Calculated properties

1. monoclinic YKSiSe4 (space group P21, No. 4): r²SCAN cell volume (14 atoms) 395.7 Å³
2. monoclinic W2Ca2N5 (space group C2/m, No. 12): r²SCAN cell volume 261.5 Å³, number of formula units Z 2
3. β-Ga2Se3 (space group Cc): HSEsol cell volume 486.2 Å³, number of formula units Z 4, volume per atom 24.31 Å³
4. cubic NiZn3Ru4P4 (space group P-43m, No. 215): SevenNet-0 (machine-learned potential) cell volume 167.9 Å³, number of formula units Z 1
5. hexagonal GaRe2C (space group P63/mmc, No. 194): DFT-LDA cell volume (Z = 2) 97.51 Å³, volume per atom 12.19 Å³
6. In2PSb (space group R3m): DFT-LDA cell volume (hexagonal axes) 348.9 Å³, number of formula units Z 3
7. cubic CoRh (space group Pm-3m, No. 221): GGA-PBE cell volume (Z = 1) 26.16 Å³
8. monoclinic AgKH2O2 (space group Pm, No. 6): GGA-PBEsol cell volume (6 atoms) 78.16 Å³
9. tetragonal PbSn2Y (space group P4/mmm, No. 123): GGA-PBE cell volume 109.7 Å³, number of atoms in the cell 4, volume per atom 27.43 Å³
10. rhombohedral SnCu6 (space group R-3m, No. 166): r2SCAN-L cell volume (hexagonal axes, 21 atoms) 280.3 Å³
11. monoclinic C6Cl4S4 (space group P21/c, No. 14): SevenNet-l3i5+D3(BJ) (machine-learned potential) (remark: doubtful: it relaxed to a cell whose proportions differ from the given one's by over 8%) cell volume (28 atoms) 544.5 Å³
12. tetragonal CuAuPd2 (space group P4/mmm, No. 123): r2SCAN-L cell volume (Z = 1) 60.75 Å³
13. monoclinic InWO4 (space group P21/c, No. 14): PET-OMat-S (machine-learned potential) cell volume (12 atoms) 152.0 Å³
14. monoclinic Sn3Ba2O8 (space group C2/m, No. 12): LAK cell volume 429.4 Å³, number of formula units Z 2
15. tetragonal InAuHf (space group P4/nmm, No. 129): r²SCAN cell volume 126.6 Å³, number of formula units Z 2, volume per atom 21.10 Å³
16. rhombohedral ordered Ga0.875Al0.125Sb0.25As0.75 (space group R3, No. 146): PET-OMAD-S (machine-learned potential) cell volume (hexagonal axes, 48 atoms) 1061 Å³